Calculated properties

Calculations on CaMnO$_2$ (space group C2/m, no. 12) with DFT (PBE) yield a volume of the conventional unit cell (Z = 2) of 99.79 Å³.
Calculations on Li$_2$O (lithium oxide) (space group Fm$\bar{3}$m, no. 225) with PET-MAD-S 1.6 (machine-learned potential) yield a cell volume (12 atoms) of 95.61 Å³.
Calculations on D022 tantalum trialuminide with PET-OMAD-S (machine-learned potential) yield a unit-cell volume of 124.7 Å³ and a number of formula units Z of 2.
With r²SCAN+rVV10, we obtain for LaIrSi$_2$P (space group I4mm, no. 107) a volume of the unit cell of 177.7 Å³ and a number of formula units Z of 2.
With DFT (PBEsol), we obtain for ordered In$_{0.75}$Ga$_{0.25}$As$_{0.25}$P$_{0.25}$Sb$_{0.5}$ (space group Amm2, no. 38) a unit cell volume (16 atoms) of 465.8 Å³ and a volume per atom of 29.12 Å³.
Calculations on BaWO4 (space group I41/amd) with DFT (PBEsol) yield a cell volume of 454.8 Å³ and a number of formula units Z of 4.
Calculations on Li$_2$CuCl$_3$ (space group P$\bar{3}$m1, no. 164) with optB88-vdW yield a unit cell volume of 102.5 Å³, a number of formula units Z of 1 and a volume per atom of 17.09 Å³.
Calculations on RuGaF$_6$ (space group R$\bar{3}$, no. 148) with DFT (PBEsol) yield a volume of the unit cell (hexagonal axes) of 287.5 Å³ and a number of atoms in the cell of 24.
Calculations on SiWCN (space group P3m1, no. 156) with OFR2 yield a unit-cell volume (4 atoms) of 43.53 Å³ and a volume per atom of 10.88 Å³.
With DFT-LDA, we obtain for Mg2Zn3SSe4 (space group Cm) a volume of the conventional unit cell of 454.2 Å³, a number of formula units Z of 2 and a volume per atom of 22.71 Å³.
Calculations on La$_2$OsN$_4$ (space group I4/mmm, no. 139) with r2SCAN meta-GGA yield a unit-cell volume (14 atoms) of 193.5 Å³ and a volume per atom of 13.82 Å³.
Calculations on rhombohedral RbK₄CuSb₂ (space group R3̄m, No. 166) with DFT (PBEsol) yield a unit cell volume (hexagonal axes) of 852.6 Å³ and a number of atoms in the cell of 24.
Calculations on CdCl2-type CdBr2 (space group R-3m) with PBE+D3(BJ) yield a cell volume V (hexagonal axes) of 261.9 Å³ and a number of formula units Z of 3.
Calculations on Ba$_2$N$_2$Te (space group C2/m, no. 12) with r²SCAN+D3 yield a volume of the unit cell (Z = 2) of 275.4 Å³.
Calculations on NiSi$_9$ (space group P$\bar{3}$m1, no. 164) with r2SCAN meta-GGA yield a unit-cell volume of 353.6 Å³ and a number of formula units Z of 2.
Calculations on SrPd$_2$As$_2$ (space group P4/nmm, no. 129) with DFT (PBE) yield a unit cell volume (Z = 2) of 204.7 Å³.